Computed values

half-Heusler ScPtSb (space group F-43m) was studied in HSE06 with spin-orbit coupling where it matters, at 300 K, where its valence-band DOS effective mass md* from HSE06 equals 0.52 mₑ.
Within HSE06 with spin-orbit coupling where it matters, at 300 K, MoWTe4 (space group P-6m2) (carriers: holes) is found to have a valence-band DOS effective mass md* from HSE06 of 0.54 mₑ.
Within HSE06 with spin-orbit coupling where it matters, at 300 K, chalcopyrite MgSiAs2 (space group I-42d) is found to have a valence-band DOS effective mass md* from HSE06 of 0.35 mₑ.
Within HSE06 with spin-orbit coupling where it matters, at 300 K, HfNbWO10As (space group P2) (carriers: holes) is found to have a valence-band DOS effective mass md* from HSE06 of 4.47 mₑ.